According to r2SCAN, Ti3W [Cmcm, orthorhombic] has a spectral width of the hyperbolic regime of 0.00 eV and a mean ε2 over 800–2500 nm (interband only, no Drude term) of 55.

According to r2SCAN, Y6C2Te3S [C2/m, monoclinic] has a spectral width of the hyperbolic regime of 0.44 eV and a mean ε2 over 800–2500 nm (interband only, no Drude term) of 1.0.

According to r2SCAN, SrIrCuGe2 [I-4m2, tetragonal] has a spectral width of the hyperbolic regime of 0.00 eV and a mean ε2 over 800–2500 nm (interband only, no Drude term) of 25.

According to r2SCAN, Ca3MgRh [C2/m, monoclinic] has a spectral width of the hyperbolic regime of 0.00 eV and a mean ε2 over 800–2500 nm (interband only, no Drude term) of 29.